Formula; Space group; System; Functional; Result
hexagonal CdSe(11-20)/tetragonal Ba4Sb2O(101) stack; -; -; r²SCAN+rVV10 with HSE06 band edges; "valence band step from the substrate to the film -1.55 eV; conduction band step from the substrate to the film -1.05 eV"
C6N6O3; P2_1, no. 4; at 6 GPa; HISS; theoretical VBM–CBM gap 3.81 eV
DyRh2Si2; I4/mmm, no. 139; -; r²SCAN; "5d-projected electron count per Dy site in the occupied bands 2.1; EF-referenced center of mass of the occupied Dy 5d partial DOS -3.00 eV; 4d-projected electron count per Rh site in the occupied bands 8.4; EF-referenced center of mass of the occupied Rh 4d partial DOS -3.48 eV; 3p-projected electron count per Si site in the occupied bands 2.8; EF-referenced center of mass of the occupied Si 3p partial DOS -4.05 eV"
BaAgSe2; P4/mmm, no. 123; -; r²SCAN+rVV10; "shortest Ag–Se distance 2.59 angstrom; shortest Ba–Se distance 3.37 angstrom"
Ta6Mo5Sb; Immm, no. 71; -; r²SCAN; "average Bader volume per Ta atom 15.7 Å3; average Bader volume per Mo atom 17.9 Å3; average Bader volume per Sb atom 21.9 Å3"
Sc3Ir2In; P4/mmm, no. 123; -; r²SCAN; density of states at the Fermi energy 0.33 per eV per atom
Am2Ge2O7; Fd-3m, no. 227; -; r²SCAN; "one-dimensional r.m.s. amplitude of vibration of americium atoms at 0 K 0.028 angstrom; one-dimensional r.m.s. amplitude of vibration of germanium atoms at 0 K 0.033 angstrom; one-dimensional r.m.s. amplitude of vibration of oxygen atoms at 0 K 0.052 angstrom"
La2NiIr3Ge4; P-4m2, no. 115; -; r²SCAN; "free-carrier plasma frequency 3.71 eV; root-mean-square Fermi velocity 4.46 ×10⁵ m/s; ρλ 17.3 ×10⁻¹⁶ Ω m²; minimum plasma frequency 1.80 eV; maximum plasma frequency 4.36 eV; ρ × λ (best axis) 12.8 ×10⁻¹⁶ Ω m²"
In4GaP5; I-4, no. 82; -; PET-MAD-S 1.6 (machine-learned potential); lowest ω_opt(Γ) (< 0 if imaginary) 79.92 1/cm
Pd5Ag2Bi2; C2/m, no. 12; -; r²SCAN; average volume per atom 18.2 Å³/atom
Si5Ge3C2; Cm, no. 8; at 9 GPa; SOGGA; D(E) averaged from about 0.2 eV below to about 0.2 eV above EF 0.087 states/eV per atom
NiRuSb4; P2/m; -; r²SCAN; "EFG tensor eigenvalue Vzz for Ni 1.81 ×10²¹ V/m²; Ni-site field-gradient asymmetry parameter 0.55; absolute value of the nuclear quadrupole coupling constant of nickel 7.10 MHz; highest zero-field quadrupole resonance frequency of the Ni nuclei 3.72 MHz; EFG tensor eigenvalue Vzz for Ru 11.3 ×10²¹ V/m²; Ru-site field-gradient asymmetry parameter 0.61"
MgTe; R-3m, no. 166; temperature: 900, bands: hse06, carriers: electrons, doping: 19; strained cells' stresses (r²SCAN+rVV10); longitudinal modulus M passed to AMSET 88 GPa
Ca6N2Te3; R-3c, no. 167; at 300 K; r²SCAN+rVV10; "lattice heat conductivity 2.6 W m-1 K-1; monoisotopic lattice thermal conductivity 2.6 W m-1 K-1; lattice thermal conductivity at a grain size of 100 nm 1.9 W m-1 K-1; lattice thermal diffusivity 1.7 mm²/s; isochoric volumetric heat capacity 1.54 MJ/(m³ K); mode-heat-capacity-weighted average anharmonic linewidth as a percentage of frequency 2.7"
Cu2PS4; I-4, no. 82; -; r²SCAN; incompressibility 52 GPa
CoCu3; I4/mmm, no. 139; -; HISS; theoretical VBM–CBM gap 0.00 eV